* cubic SiC2N4(100)/cubic SrS(100): r²SCAN+rVV10 shortest distance across 2.11 Å
* rutile-type RuO2(100)/B1 CdO(100): r²SCAN+rVV10 shortest distance across 1.93 Å, interface dipole 1.31 eV
* hexagonal Ru(10-10)/tetragonal SnF4(001): r²SCAN+rVV10 shortest distance across 2.14 Å, interface dipole -2.15 eV
* C2/m MgV2O6(001) on Fd-3m Si(111), fit 2: r²SCAN+rVV10 shortest distance across 1.75 Å
* hcp Er(10-11)/monoclinic ZnSiO3(110): r²SCAN+rVV10 shortest distance across 2.18 Å, interface dipole -1.02 eV
* α-Al(110)/cubic TlBr(110): r²SCAN+rVV10 shortest distance across 2.56 Å, interface dipole 0.317 eV
* P4/nmm BaZrN2(001) on P4mm PbTiO3(210): r²SCAN+rVV10 shortest distance across 1.90 Å, interface dipole -1.81 eV
* bct In(101)/cubic LaMg2(111), lattice match 3: r²SCAN+rVV10 shortest distance across 2.87 Å